Computed values

With r²SCAN, we obtain for PdCuSb2 (P-3m1) a formation energy relative to the convex hull of 45 meV per atom, an energy of cohesion of 3.48 eV/atom, a N(E_F) of 0.40 per eV per atom, a bare Sommerfeld coefficient of 3.76 mJ/(mol K²), a crystal density of 8.57 g/cc and a ΔE_f with SOC of -0.209 eV/atom.

Calculations on Cs2Be2F7 (C2/m) with r²SCAN yield a formation energy relative to the convex hull of 59 meV per atom, an energy of cohesion of 4.39 eV/atom, a N(E_F) of 0.12 per eV per atom, a bare Sommerfeld coefficient of 3.1 mJ/(mol K²) and a crystal density of 3.73 g/cc.

Calculations on HfTaSnC (P-3m1) with r²SCAN yield a formation energy relative to the convex hull of 71 meV per atom, an energy of cohesion of 6.91 eV/atom, a N(E_F) of 0.32 per eV per atom, a bare Sommerfeld coefficient of 3.00 mJ/(mol K²), a crystal density of 12.36 g/cc and a ΔE_f with SOC of -0.608 eV/atom.

With r²SCAN, we obtain for Ti5In (Cmmm) a formation energy relative to the convex hull of 5 meV per atom, a N(E_F) of 0.78 per eV per atom, a bare Sommerfeld coefficient of 11.10 mJ/(mol K²) and a crystal density of 5.44 g/cc.